Simulation summary

According to r²SCAN, NbV2Mo (P4/mmm) has a free-carrier plasma energy without interband screening of 6.05 eV, an unscreened plasma energy (minimum over polarisation directions) of 5.04 eV, a lowest plasmon energy ħω_pl of 11.02 eV, a solar absorptance at zero transmittance of 33 %, a T_lum (film thickness 10 nm) of 14 % and a width of the hyperbolic region of 0.00 eV. At the r²SCAN level, Nb6BiSb (Pm-3) shows a longitudinal sound velocity v_l (polycrystalline) of 5.358 km/s, a v_t (polycrystal) of 2.857 km/s and a Debye temperature Θ_D from the average sound velocity of 357.6 K.